Computed values

When BaRh2Bi2 (Fddd, orthorhombic) is calculated with r2SCAN+rVV10, the plasma frequency is 2.12 eV, the v_F,rms is 2.53 ×10⁵ m/s, the ρλ is 30.5 ×10⁻¹⁶ Ω m², the plasma frequency along the direction where it is lowest is 1.93 eV, the maximum plasma energy ħω_p is 2.39 eV and the ρλ product along the best axis is 22.7 ×10⁻¹⁶ Ω m². We ran r2SCAN+rVV10 on ScTeS (Cmcm) and found that its plasma frequency is 3.75 eV, its v_F,rms is 7.21 ×10⁵ m/s, its ρλ is 27.7 ×10⁻¹⁶ Ω m², its plasma frequency along the direction where it is lowest is 1.40 eV, its maximum plasma energy ħω_p is 6.15 eV and its ρλ product along the best axis is 11.2 ×10⁻¹⁶ Ω m². When La2Pt4Sn3Bi (P-4m2, tetragonal) is calculated with DFT-r2SCAN, the plasma frequency is 4.28 eV, the v_F,rms is 5.57 ×10⁵ m/s, the ρλ is 15.6 ×10⁻¹⁶ Ω m², the plasma frequency along the direction where it is lowest is 3.28 eV, the maximum plasma energy ħω_p is 4.71 eV and the ρλ product along the best axis is 13.2 ×10⁻¹⁶ Ω m². When CrRhAs (P-62m, hexagonal) is calculated with DFT-r2SCAN, the plasma frequency is 1.80 eV, the v_F,rms is 2.34 ×10⁵ m/s, the ρλ is 40.2 ×10⁻¹⁶ Ω m², the plasma frequency along the direction where it is lowest is 1.32 eV, the maximum plasma energy ħω_p is 2.51 eV and the ρλ product along the best axis is 23.3 ×10⁻¹⁶ Ω m².